First-principles data

1. melt-quenched amorphous In$_{2}$O$_{3}$-WO$_{3}$-Al$_{2}$O$_{3}$-SiO$_{2}$ (molar ratio 43.4:26.4:11.6:18.6): r2SCAN+rVV10 (remark: a learned potential made the glass) mass density 5.86 g cm⁻³
2. a-Zr$_{42}$Al$_{28}$Si$_{21}$Cu$_{9}$: DFT (r2SCAN) (remark: a learned potential made the glass) mass density 5.276 g cm⁻³, mean coordination number (MCN) 11.81, mean bond length 2.936 Å, formation energy -0.467 eV per atom
3. Cd9O2S7 [P21]: r2SCAN+rVV10 ρ 5.16 g cm⁻³, decomposition energy (negative if stable) 41 meV/atom, atomisation energy per atom 3.04 eV per atom
4. a-Ti$_{50}$Zr$_{31}$B$_{19}$: DFT (r2SCAN) (remark: a learned potential made the glass) mass density 5.343 g cm⁻³, formation energy -0.098 eV per atom
5. amorphous Sb7Se93: r2SCAN+rVV10 mass density 4.345 g cm⁻³, E 11.940 GPa, mean bond length 2.418 Å
6. WMnMg2O6 [No. 146]: r2SCAN+U ρ 5.86 g cm⁻³, decomposition energy (negative if stable) 17 meV/atom
7. Dy$_{15}$Mg$_{2}$I$_{16}$Cl$_{31}$ [P1]: optB86b-vdW ρ 4.32 g cm⁻³, decomposition energy (negative if stable) 58 meV/atom
8. melt-quenched amorphous SiO$_{2}$-Al$_{2}$O$_{3}$-Sc$_{2}$O$_{3}$ (molar ratio 73.4:14.6:12): a learned potential mass density 2.551 g cm⁻³, atomic density 71.825 atoms/nm³, mean cationic coordination number 4.338
9. a-Zr$_{69}$Si$_{31}$: DFT (r2SCAN) (remark: a learned potential made the glass) mass density 5.889 g cm⁻³, mean coordination number (MCN) 12.023, mean bond length 3.071 Å, formation energy -0.514 eV per atom
10. B$_{5}$NAs$_{4}$ [R3m]: DFT (r2SCAN) ρ 4.985 g cm⁻³, nearest-neighbor distance averaged over all atoms 1.923 Å, unit-cell parameter a 3.272 Å, cell length c 39.65 Å, avg. NN distance at the N site (4 neighbors) 1.857 Å
11. ScCuAl intermetallic [Imma]: DFT (r2SCAN) ρ 4.64 g cm⁻³, decomposition energy (negative if stable) 36 meV/atom, atomisation energy per atom 4.29 eV per atom, density of states at the Fermi level 0.77 per eV per atom
12. cesium yttrium iron arsenide CsYFe$_{4}$As$_{4}$ [P4/mmm]: DFT (r2SCAN) ρ 6.02 g cm⁻³, decomposition energy (negative if stable) 89 meV/atom, atomisation energy per atom 3.99 eV per atom, density of states at the Fermi level 0.26 per eV per atom
13. Mg4SnSe2Te3 [R3m]: DFT (r2SCAN) ρ 4.981 g cm⁻³, nearest-neighbor distance averaged over all atoms 2.904 Å, unit-cell parameter a 4.128 Å, cell length c 51.28 Å, avg. NN distance at the Mg site (6 neighbors) 2.887 Å
14. thallium copper palladium sulfide TlCu$_{6}$Pd$_{25}$S$_{14}$ [Pm]: DFT (r2SCAN) ρ 8.51 g cm⁻³, decomposition energy (negative if stable) 33 meV/atom, atomisation energy per atom 3.99 eV per atom, density of states at the Fermi level 0.33 per eV per atom
15. barium tungsten oxide BaW$_{2}$O$_{7}$ [C2/c]: DFT (r2SCAN) ρ 7.07 g cm⁻³, decomposition energy (negative if stable) 12 meV/atom, atomisation energy per atom 6.42 eV per atom
16. Na$_{3}$CaAg$_{8}$ intermetallic [R3m]: DFT (r2SCAN) ρ 6.41 g cm⁻³, decomposition energy (negative if stable) -2 meV/atom, atomisation energy per atom 2.48 eV per atom, density of states at the Fermi level 0.34 per eV per atom
17. CrB-type YGe: DFT (r2SCAN) ρ 5.89 g cm⁻³, decomposition energy (negative if stable) -34 meV/atom, density of states at the Fermi level 0.44 per eV per atom
18. rubidium protactinium telluride RbPaTe$_{3}$ [P6$_{3}$/mmc]: r2SCAN+rVV10 (remark: elastically unstable) ρ 5.66 g cm⁻³
19. Ir$_{2}$OS$_{3}$ [Pnma]: r2SCAN+rVV10 ρ 9.12 g cm⁻³, decomposition energy (negative if stable) 83 meV/atom, atomisation energy per atom 5.12 eV per atom
20. amorphous Si65Al29Y6 oxynitride with 40% N: a learned potential mass density 2.931 g cm⁻³, atomic density 81.59 atoms/nm³, mean cationic coordination number 4.216
21. iridium aluminum silicide Ir$_{19}$Al$_{17}$Si$_{25}$ [I-4m2]: DFT (r2SCAN) ρ 8.68 g cm⁻³, atomisation energy per atom 5.78 eV per atom, density of states at the Fermi level 0.30 per eV per atom
22. cobalt hydride Co$_{4}$H [P-3m1]: DFT (r2SCAN) ρ 8.84 g cm⁻³, atomisation energy per atom 4.20 eV per atom, density of states at the Fermi level 0.66 per eV per atom
23. magnesium aluminum telluride MgAl$_{2}$Te$_{4}$ [I-4]: r2SCAN+rVV10 ρ 4.32 g cm⁻³, decomposition energy (negative if stable) -18 meV/atom, atomisation energy per atom 3.43 eV per atom
24. ScPt5Al2 [I4/mmm]: DFT (r2SCAN) ρ 14.75 g cm⁻³, decomposition energy (negative if stable) -28 meV/atom, density of states at the Fermi level 0.18 per eV per atom
25. ZrFe$_{4}$Al$_{8}$ intermetallic [I4/mmm]: DFT (r2SCAN) ρ 4.81 g cm⁻³, decomposition energy (negative if stable) -30 meV/atom, atomisation energy per atom 4.46 eV per atom, density of states at the Fermi level 0.42 per eV per atom
26. K$_{3}$SbO [P3m1]: r2SCAN+rVV10 ρ 2.69 g cm⁻³, decomposition energy (negative if stable) 64 meV/atom, atomisation energy per atom 2.71 eV per atom
27. Na$_{2}$CuIn$_{2}$ intermetallic [R-3m]: DFT (r2SCAN) ρ 5.27 g cm⁻³, decomposition energy (negative if stable) 147 meV/atom, atomisation energy per atom 2.22 eV per atom, density of states at the Fermi level 0.23 per eV per atom
28. MgCoNi [Amm2]: r2SCAN+rVV10 ρ 6.09 g cm⁻³, decomposition energy (negative if stable) 33 meV/atom, atomisation energy per atom 3.96 eV per atom, density of states at the Fermi level 0.62 per eV per atom
29. NaTl-type LiZn [Fd-3m]: DFT (r2SCAN) ρ 4.24 g cm⁻³, decomposition energy (negative if stable) -21 meV/atom, atomisation energy per atom 1.73 eV per atom, density of states at the Fermi level 0.29 per eV per atom
30. CoZn$_{2}$In intermetallic [P-42$_{1}$m]: DFT (r2SCAN) ρ 7.50 g cm⁻³, decomposition energy (negative if stable) 43 meV/atom, atomisation energy per atom 2.53 eV per atom, density of states at the Fermi level 0.17 per eV per atom
31. melt-quenched amorphous Bi$_{2}$O$_{3}$-TiO$_{2}$ (molar ratio 52.7:47.3): r2SCAN+rVV10 (remark: a learned potential made the glass) mass density 7.535 g cm⁻³, E 63.9 GPa, mean cationic coordination number ⟨CN⟩ 5.45, mean bond length 2.192 Å, formation energy -2.02 eV per atom
32. tetragonal BaO$_{2}$ [I4/mmm]: DFT (r2SCAN) ρ 5.65 g cm⁻³, atomisation energy per atom 4.66 eV per atom [measured: density = 5.43 g/cm³ (tetragonal)]